When CaMgNi [P-62m] is calculated with r2SCAN, the conventional cell volume (Z = 3) is 188.1 Å³. We ran r2SCAN on V5MoAl2 [I4/mmm] and found that its conventional cell volume is 228.5 Å³ and its number of formula units Z is 2. When Zr5Ru [Cmmm] is calculated with PBEsol, the conventional cell volume (Z = 2) is 244.9 Å³ and the volume per atom is 20.41 Å³. We ran PBEsol on Zr5Al [Cmmm] and found that its conventional cell volume (12 atoms) is 252.3 Å³. When EuLuCuSe3 [Cmcm] is calculated with r2SCAN+rVV10, the conventional cell volume is 546.2 Å³ and the number of formula units Z is 4. When Sc3Au2In [P4/mmm] is calculated with PET-OMat-S (machine-learned potential), the conventional cell volume is 124.6 Å³, the number of atoms in the cell is 6 and the volume per atom is 20.76 Å³. When L12 ScRh3 is calculated with r2SCAN+SOC, the conventional cell volume (Z = 1) is 59.14 Å³. We ran HSE06 on CsIrS2 [P63/mmc] and found that its conventional cell volume is 176.9 Å³ and its number of formula units Z is 2.